r2SCAN+rVV10 gives ZrNb2O7 in P2/c, No. 13 a ρ of 5.00 g/cm^3 and a cohesive energy per atom of 7.09 eV atom⁻¹.